Computed values

With r2SCAN with HSE06 band edges, we obtain for the P<sub>B</sub> defect in B<sub>2</sub>AsP in No. 115 a zero phonon line (hole capture at charge +1) of 0.96 eV, a relaxation energy (hole capture at charge +1) of 0.21 eV, a mean phonon energy (hole capture at charge +1) of 44 meV, a lower bound on the Huang Rhys factor (hole capture at charge +1) of 4.7, a classical barrier to nonradiative capture (hole capture at charge +1) of 0.67 eV and an emission peak if radiative (hole capture at charge +1) of 0.75 eV. Calculations on Bi<sub>2</sub>ErK<sub>3</sub>Te<sub>6</sub> in No. 12 with r2SCAN+rVV10 yield a mean electron mass of 0.43 m_e. With r2SCAN, we obtain for the Ga<sub>Cd</sub> defect (site 4 of 5) in Cd<sub>5</sub>MgS<sub>2</sub>Te<sub>4</sub> in No. 1 (sublattice concentration 1/10) a lattice constant a of 4.433 Å, a lattice constant b of 7.698 Å, a lattice constant c of 11.86 Å, a mean distance from the doped site to its 4 nearest neighbours of 2.712 Å and a change in volume per atom of -0.342 %. Calculations on the C<sub>As</sub> defect in Ga<sub>2</sub>ZnSiAs<sub>4</sub> in No. 121 (at the allowed chemical potentials that minimize its formation energy) with r2SCAN with HSE06 band edges yield a formation energy with Fermi level in mid gap of 1.93 eV. With r2SCAN+rVV10 with HSE06 band edges, we obtain for the Li<sub>i</sub> defect in AuPS<sub>4</sub> in No. 2 (at the allowed chemical potentials that minimize its formation energy) (remark: further charges may be stable) a formation energy with Fermi level at valence band top (charge +1) of -0.27 eV and a formation energy with Fermi level at valence band top (charge -3) of 7.06 eV. Calculations on FeRhIr2 in I4/mmm with r2SCAN yield an absorption of a small sphere in water (400 to 700 nm) of 7.2 μm²/μm³ and an absorption of a small sphere in water (700 to 1350 nm) of 2.4 μm²/μm³. With r2SCAN, we obtain for Ni<sub>2</sub>LaAsN in No. 63 ([001]–[010] shear strain: +1.5%) a density of states within about 0.2 eV of the Fermi level of 0.664 states/eV per atom, an energy relative to the unstrained cell of 0.758 meV/atom and a shear stress of 1.108 GPa. Calculations on KAgPuBr6 in P-31c with r2SCAN+rVV10 yield a hole mass (in the ab plane) of 6.1 m_e. With r2SCAN+U, we obtain for PuAc<sub>3</sub>Rb<sub>3</sub>O<sub>8</sub> in No. 166 an energy above hull of 37 meV/atom and a density of 6.61 g/cm³. Calculations on the (100) surface of HgRhSiO4(OH) in Pnma with PBEsol (remark: may be polar) yield a surface energy of 0.76 J/m2. Calculations on a Ta<sub>2</sub>O<sub>5</sub> (110)/MoO<sub>3</sub> (100) junction with r2SCAN+rVV10 yield a work of separation of 0.38 J/m², a shortest distance across of 2.24 Å and an interface dipole of 0.30 eV. With r2SCAN, we obtain for TaMnAl2 in P4mm a mean Bader basin volume (Ta) of 17.0 Å³, a mean Bader basin volume (Mn) of 16.3 Å³ and a mean Bader basin volume (Al) of 12.2 Å³. Calculations on LaCu3Mo6As2S6 in R-3 with r2SCAN yield a volume of 17.1 Å³/atom. With r2SCAN, we obtain for ullmannite-type IrBiS a strongest infrared line of 167 cm-1, a strongest infrared line's intensity of 253 km/mol, a total infrared intensity of 522 km/mol and a highest polar longitudinal frequency of 329 cm-1. With HSE06, we obtain for Li3CmBi2 in P-3m1 a computed gap of one spin of 0.97 eV. With r2SCAN+U, we obtain for tetragonal sodium cobalt pyrophosphate a field gradient Vzz (Co) of 3.39 ×10²¹ V/m², a field gradient's asymmetry (Co) of 0.00, a quadrupole coupling size (Co) of 34.4 MHz, a highest NQR line (Co) of 7.37 MHz, a field gradient Vzz (P) of 6.35 ×10²¹ V/m² and a field gradient's asymmetry (P) of 0.29. With r2SCAN+rVV10, we obtain for CrMnRbSe<sub>3</sub> in No. 11 an energy of formation of -1.07 eV/atom. With r2SCAN, we obtain for the (100) surface of Li2SnTeO6 in Pnn2 (ending in O over 2 O) an outer atoms move out from slab middle (O) of -0.15 Å. Calculations on a sheet of MgI2 in R-3m (2 layers) with LDA yield a cleavage energy of 0.15 J/m2. With r2SCAN+rVV10, we obtain for C7H15NaO7Te in P21 a field gradient Vzz (Na) of -0.91 ×10²¹ V/m², a field gradient's asymmetry (Na) of 0.57, a quadrupole coupling size (Na) of 2.30 MHz, a highest NQR line (Na) of 1.21 MHz, a field gradient Vzz (Te) of -47.7 ×10²¹ V/m² and a field gradient's asymmetry (Te) of 0.21. Calculations on La migration by the vacancy mechanism in La4Cu3Bi8 in P-4m2 (path: the easiest) with r2SCAN+rVV10 on a learned potential's paths yield a migration barrier of 2.64 eV. Calculations on the (011) surface plane of Ni<sub>2</sub>Fe<sub>3</sub> in No. 71 (outermost layer half a layer of Fe, subsurface Fe and Ni) with r2SCAN yield a moment within spheres of topmost atoms (Fe) of 3.14 μB and a moment within spheres of topmost atoms (Ni) of 0.84 μB. Calculations on PbCu<sub>2</sub>SrSb<sub>2</sub> in No. 164 with PET-MAD-S 1.6 (machine-learned potential) yield an energy of formation of -0.38 eV/atom. Calculations on Co-Ta-Fe amorphous alloy (11 at.% Ta and 10 at.% Fe, balance Co) with r2SCAN (remark: a learned potential made the glass; some cells are partly ordered; this method failed its lab check) yield a vibrational thermal conductivity at 300 K of 0.81 W/(m K). With r2SCAN with HSE06 band edges, we obtain for the H<sub>i</sub> defect in Y<sub>2</sub>MoO<sub>12</sub>Se<sub>3</sub> in No. 2 (at the allowed chemical potentials that minimize its formation energy) a formation energy with Fermi level at valence band top (charge +1) of -1.40 eV, a formation energy with Fermi level at valence band top (charge 0) of 1.42 eV, a formation energy with Fermi level at valence band top (charge -1) of 4.84 eV and a formation energy with Fermi level at valence band top (charge -2) of 9.24 eV. With r2SCAN+rVV10, we obtain for the (211) surface plane of Bi<sub>3</sub>In<sub>5</sub> in No. 140 a surface energy of 0.50 J/m2. Calculations on crystalline CrIr on amorphous HfO2 with 7 O/nm² between them with r2SCAN with HSE06 band edges (remark: a learned potential made the glass; doubtful) yield a hole barrier of 2.811 eV. With r2SCAN, we obtain for Al<sub>3</sub>MnLa<sub>3</sub>Si<sub>2</sub> in No. 189 a bulk modulus of 72 GPa. With r2SCAN, we obtain for the (10-10) surface of SrZnO2 in P3121 (6.5 Å film) a surface ionization energy of 4.41 eV. Calculations on the (100) surface plane of WTaCN in No. 25 with r2SCAN yield a surface energy of 3.85 J/m2. With r2SCAN, we obtain for In<sub>6</sub>Pd<sub>4</sub>Sr in No. 187 a mean Bader basin volume (Sr) of 20.1 Å³, a mean Bader basin volume (Pd) of 21.8 Å³ and a mean Bader basin volume (In) of 20.9 Å³. With r2SCAN, we obtain for Lu<sub>2</sub>B<sub>4</sub>O<sub>9</sub> in No. 7 a density of 5.80 g/cm³, an energy above competing phases of 47 meV/atom and a cohesive energy of 6.92 eV/atom.